Calculated properties

orthorhombic SiS2 (silicon disulfide) (space group I212121) by r²SCAN+SOC => spin-orbit-induced spin splitting in the valence band 7 meV, conduction-electron spin splitting 0.00 meV
orthorhombic K3PdHS2O6Cl2 (space group Cmc21) by r²SCAN+SOC => spin-orbit-induced spin splitting in the valence band 5 meV, conduction-electron spin splitting 0.00 meV
C12H4O2S5 (space group P-1) by r²SCAN+SOC => spin-orbit-induced spin splitting in the valence band 0.00 meV, spin-splitting coefficient αVB 0.00 eV Å, conduction-electron spin splitting 0.00 meV, spin-splitting coefficient αCB 0.00 eV Å
orthorhombic C5H5NO2 (space group P212121) by r²SCAN+SOC => spin-orbit-induced spin splitting in the valence band 0.00 meV, conduction-electron spin splitting 0.00 meV
monoclinic KCaPSe4 (space group P21/m) by r²SCAN+SOC => spin-orbit-induced spin splitting in the valence band 0.00 meV, spin-splitting coefficient αVB 0.00 eV Å, conduction-electron spin splitting 0.00 meV, spin-splitting coefficient αCB 0.00 eV Å
monoclinic CsRbZrO3 (space group C2/c) by r²SCAN+SOC => spin-orbit-induced spin splitting in the valence band 0.00 meV, spin-splitting coefficient αVB 0.00 eV Å, conduction-electron spin splitting 0.00 meV, spin-splitting coefficient αCB 0.00 eV Å
rhombohedral Sr2NF (strontium nitride fluoride) (space group R-3m) by r²SCAN+SOC => spin-orbit-induced spin splitting in the valence band 0.00 meV, spin-splitting coefficient αVB 0.00 eV Å, conduction-electron spin splitting 0.00 meV, spin-splitting coefficient αCB 0.00 eV Å
Sr5P3H (space group P63/mcm) by r²SCAN+SOC => spin-orbit-induced spin splitting in the valence band 0.00 meV, spin-splitting coefficient αVB 0.00 eV Å, conduction-electron spin splitting 0.00 meV, spin-splitting coefficient αCB 0.00 eV Å
BaNi2S3 (space group P41212) by r²SCAN+SOC => spin-orbit-induced spin splitting in the valence band 0.00 meV, conduction-electron spin splitting 3 meV
cubic Cs2AgGaF6 (space group Fm-3m) by r²SCAN+SOC => spin-orbit-induced spin splitting in the valence band 0.00 meV, spin-splitting coefficient αVB 0.00 eV Å, conduction-electron spin splitting 0.00 meV, spin-splitting coefficient αCB 0.00 eV Å
C7H6AgNO2 (space group Pna21) by r²SCAN+SOC => spin-orbit-induced spin splitting in the valence band 0.00 meV, conduction-electron spin splitting 1 meV
NaPbB5O9 (space group P21/c) by r²SCAN+SOC => spin-orbit-induced spin splitting in the valence band 0.00 meV, spin-splitting coefficient αVB 0.00 eV Å, conduction-electron spin splitting 0.00 meV, spin-splitting coefficient αCB 0.00 eV Å
monoclinic C6H4Cl3CsN2O3 (space group P21/m) by r²SCAN+SOC => spin-orbit-induced spin splitting in the valence band 0.00 meV, spin-splitting coefficient αVB 0.00 eV Å, conduction-electron spin splitting 0.00 meV, spin-splitting coefficient αCB 0.00 eV Å
monoclinic LiLaO2 (space group P21/c) by r²SCAN+SOC => spin-orbit-induced spin splitting in the valence band 0.00 meV, spin-splitting coefficient αVB 0.00 eV Å, conduction-electron spin splitting 0.00 meV, spin-splitting coefficient αCB 0.00 eV Å
tetragonal Cs3Mg2Br5Cl2 (space group I4/mmm) by r²SCAN+SOC => spin-orbit-induced spin splitting in the valence band 0.00 meV, spin-splitting coefficient αVB 0.00 eV Å, conduction-electron spin splitting 0.00 meV, spin-splitting coefficient αCB 0.00 eV Å
CsNBr (space group P-3m1) by r²SCAN+SOC => spin-orbit-induced spin splitting in the valence band 0.00 meV, spin-splitting coefficient αVB 0.00 eV Å, conduction-electron spin splitting 0.00 meV, spin-splitting coefficient αCB 0.00 eV Å
Ba3Si2P4 (space group C2/c) by r²SCAN+SOC => spin-orbit-induced spin splitting in the valence band 0.00 meV, spin-splitting coefficient αVB 0.00 eV Å, conduction-electron spin splitting 0.00 meV, spin-splitting coefficient αCB 0.00 eV Å
monoclinic ZnSeF (space group C2) by r²SCAN+SOC => spin-orbit-induced spin splitting in the valence band 81 meV, spin-splitting coefficient αVB 0.24 eV Å, conduction-electron spin splitting 19 meV
monoclinic Y2OS2 (space group P21/c) by r²SCAN+SOC => spin-orbit-induced spin splitting in the valence band 0.00 meV, spin-splitting coefficient αVB 0.00 eV Å, conduction-electron spin splitting 0.00 meV, spin-splitting coefficient αCB 0.00 eV Å
monoclinic MgTa2(P2O7)3 (space group P21/c) by r²SCAN+SOC => spin-orbit-induced spin splitting in the valence band 0.00 meV, spin-splitting coefficient αVB 0.00 eV Å, conduction-electron spin splitting 0.00 meV, spin-splitting coefficient αCB 0.00 eV Å
triclinic AgSbP2S6 (space group P-1) by r²SCAN+SOC => spin-orbit-induced spin splitting in the valence band 0.00 meV, spin-splitting coefficient αVB 0.00 eV Å, conduction-electron spin splitting 0.00 meV, spin-splitting coefficient αCB 0.00 eV Å
tetragonal BaLaSe2F (space group P4/nmm) by r²SCAN+SOC => spin-orbit-induced spin splitting in the valence band 0.00 meV, spin-splitting coefficient αVB 0.00 eV Å, conduction-electron spin splitting 0.00 meV, spin-splitting coefficient αCB 0.00 eV Å
rhombohedral Rb4CaF6 (space group R-3c) by r²SCAN+SOC => spin-orbit-induced spin splitting in the valence band 0.00 meV, spin-splitting coefficient αVB 0.00 eV Å, conduction-electron spin splitting 0.00 meV, spin-splitting coefficient αCB 0.00 eV Å
monoclinic Rb2Th(SH)2S2 (space group C2/m) by r²SCAN+SOC => spin-orbit-induced spin splitting in the valence band 0.00 meV, spin-splitting coefficient αVB 0.00 eV Å, conduction-electron spin splitting 0.00 meV, spin-splitting coefficient αCB 0.00 eV Å